Computed values

Formula & Method & Remark & Result \\
\hline
Sb₂S₃(101) [Pnma] grown on SrTiO₃(100) [Pm3̄m], lattice match 3 & r2SCAN+rVV10 & - & work of separation 0.595 J m-2; shortest interatomic distance across the interface 2.14 Å; interfacial dipole shift 1.28 eV \\
NbSe₂(0001) [P6₃/mmc] grown on CdS(101̄0) [P6₃mc] & r2SCAN+rVV10 & this method failed a lab check: work of separation & work of separation 0.322 J m-2 \\